First-principles data

Crystal; Symmetry; Case; Functional; Density of states N(E) averaged over approximately EF ± 0.2 eV [states/eV per atom]
Rh2B; -; (001) film, about 8 Å thick, with Ru for the outermost Rh; DFT-PBEsol; 1.159
Ti2V2C3N; Cmmm, No. 65; -; HSE12s; 0.306